First-principles data

rhombohedral Al3In4P7 (#160), neutral V_P center (site 5 of 7), supercell of 42 atoms by HSE06 -> computed energy of the lowest unoccupied state relative to the highest occupied state 0.000 eV
monoclinic AsPRu (#10) by LDA -> computed energy of the lowest unoccupied state relative to the highest occupied state 0.161 eV
monoclinic MoSTe3W (#8), Sb_Te center (site 1 of 3), site fraction 1/12 by HSEsol -> computed energy of the lowest unoccupied state relative to the highest occupied state 0.000 eV
orthorhombic Ca3F2Sn (#63), neutral V_Sn center, supercell of 24 atoms by r2SCAN+D3(BJ) -> computed energy of the lowest unoccupied state relative to the highest occupied state 0.000 eV
ZrSn3S7Se (P1), neutral S vacancy (site 1 of 7), 24-atom cell by SCAN+rVV10 -> computed energy of the lowest unoccupied state relative to the highest occupied state 0.000 eV